DFT results

crystal	space group	system	method	remark	result
Ac2 O5 Tc1	I4/m	-	r2SCAN	-	mean Bader charge (Ac) 2.31 e; mean Bader charge (Tc) 1.77 e; mean Bader charge (O) -1.28 e
Cu4Hf7S16	R3m	-	r2SCAN	-	mean Bader charge (Cu) 0.60 e; mean Bader charge (Hf) 2.23 e; mean Bader charge (S) -1.12 e
FeP3O9	Cc	-	r2SCAN+U and HSE06	-	electronic permittivity 2.82; ionic permittivity 4.16; refractive index 1.68; birefringence 0.019; reflectance below the gap 0.064; electronic polarisability 14.4 Å³ per formula unit
Fe4Ni	I4/m	-	r2SCAN	doubtful: the average over energy may be far from the value at the Fermi level itself, and can even change the other way	density of states within about 0.2 eV of the Fermi level 0.604 states/eV per atom
BiGeF5	P1	-	r2SCAN	signs depend on the cell's orientation	piezoelectric stress coefficient (e31) 0.04 C/m²; piezoelectric stress coefficient (e32) 0.43 C/m²; piezoelectric stress coefficient (e33) 0.80 C/m²; piezoelectric stress coefficient (e34) -0.09 C/m²; piezoelectric stress coefficient (e35) -0.38 C/m²; piezoelectric stress coefficient (e36) -0.21 C/m²
ordered Ba0.5Sr0.25Ca0.25Se	Cmmm	-	PBEsol	-	static permittivity 16.6
α-Ti3AlC2	-	-	optB88-vdW	-	volume 12.7 Å³/atom
(100) Ge2 Ni1 Pd2 Ru1 surface	P42/nmc	3.7 Å film	PBEsol	-	work function 4.76 eV
ordered LaAgSn0.5Si0.5	P3m1	-	r2SCAN	-	field gradient Vzz (Sn) 0.67 ×10²¹ V/m²; field gradient's asymmetry (Sn) 0.00; field gradient Vzz (Si) -0.76 ×10²¹ V/m²; field gradient's asymmetry (Si) 0.00
Li2TlReBr8	P-1	-	r2SCAN+rVV10 shifted to the HSE06 gap	-	calculated onset above band gap 0.09 eV; onset of direct absorption at 10 per μm 1.25 eV; efficiency of an ideal solar cell 0.5 μm thick by direct absorption 16.0 %
CaFeIrSi2	I-4m2	-	r2SCAN + spin-orbit coupling	-	orbital moments (spins along b, Fe) 0.094 μB
La2Zn5Ga3	P-4m2	-	HSE06	-	bulk modulus 72 GPa
Al0.5Y0.5O1.09N0.27 on top of 4H-SiC	-	-	r2SCAN with hybrid band edges	a learned potential made the glass; this method failed a lab check: barrier for electrons	electron barrier 0.501 eV
HgCdTeSe	R3m	at 300 K	r2SCAN+rVV10	-	median free path (heat carriers) 7.9 nm; median speed (heat carriers) 1.3 km/s; median lifetime (heat carriers) 4.8 ps
Ir6Ge	C2/m	-	r2SCAN	-	energy of formation -0.07 eV/atom
Cu2 Sc2 Zn15	R-3m	-	r2SCAN	-	plasma frequency 4.09 eV; rms Fermi velocity 5.05 ×10⁵ m/s; resistivity times mean free path 16.0 ×10⁻¹⁶ Ω m²; lowest plasma frequency 3.83 eV; highest plasma frequency 4.55 eV; resistivity times mean free path along best axis 12.9 ×10⁻¹⁶ Ω m²
As3 Ca2 Zn2	C2/m	-	r2SCAN + spin-orbit coupling	The undoped crystal's own electrons and holes change the coefficient by 10 μV/K or more up to 10¹⁸ per cm³ at 600 K and up to 10¹⁹ at 900 K, and the second set's often at heavier doping and lower temperature too. Those values hang on the gap, and on giving electrons and holes the same relaxation time. r2SCAN usually makes a gap too narrow. HSE06 gives these bands a gap of 0.80 eV	undoped Seebeck coefficient with scattering by density of states (300 K) -364 μV/K; undoped Seebeck coefficient with scattering by density of states (600 K) -23 μV/K; undoped Seebeck coefficient with scattering by density of states (900 K) 78 μV/K
Cr1 Mo1 O6 V2	R3	Al substituting for Mo (Al_Mo), 1 in 4	r2SCAN	not the ground state; doubtful	lattice constant a 5.010 Å; lattice constant c 13.94 Å; mean distance from the doped site to its 6 nearest neighbours 1.969 Å; change in volume per atom -1.671 %
LiPuBr5	C2/c	-	r2SCAN+rVV10	-	sizes of spin moments (with spin-orbit coupling, Pu) 3.84 μB; net spin moment (with spin-orbit coupling) 3.87 μB per formula unit
Fe1 Mn5	P-62m	-	r2SCAN	without LO-TO splitting	top optical phonon 292 cm-1
Nb	Im-3m	+0.8% biaxial strain in the (110) plane	GFN1-xTB (tight binding)	-	energy relative to the unstrained cell 1.404 meV/atom; mean in-plane stress, positive in tension 1.071 GPa
Co4 Ir1	Imma	-	r2SCAN	-	density 12.2 g/cm³
Ag2 Au8 Mn1	C2/m	-	r2SCAN	-	site moments (Mn) 4.34 μB
Ti3Rh2	P4/mmm	-	r2SCAN	-	nearest neighbours (Ti–Rh) 2.65 Å; nearest neighbours (Ti–Ti) 2.79 Å